First-principles data

Hf1 Ni2 S6 Zr1 in P3m1 was studied in r2SCAN+rVV10, where its unit-cell volume (20 atoms) equals 382.4 Å³ and its volume per atom equals 19.12 Å³.

C1 O1 Ta2 in P4/mmm was studied in HSE06, where its unit-cell volume equals 43.54 Å³ and its number of formula units Z equals 1.

Within HSE06, Ir1 Ru1 W2 in I4/mmm is found to have a unit-cell volume (Z = 2) of 117.2 Å³.

Ba2GdNpO6 in Fm-3m was studied in r2SCAN, where its unit-cell volume (Z = 4) equals 676.8 Å³.